CaY3ZnInSe8 (Pmc21) | r2SCAN+rVV10 | unit cell volume (Z = 2): 787.6 Å³